First-principles data

Pd2Au3In3 [P-62m]
functional: r2SCAN+rVV10
total spin moment: 0.00 μB per formula unit

SrCoO3 [Pna2_1, orthorhombic]
functional: r2SCAN+U
magnetic moment: 0.00 μB per formula unit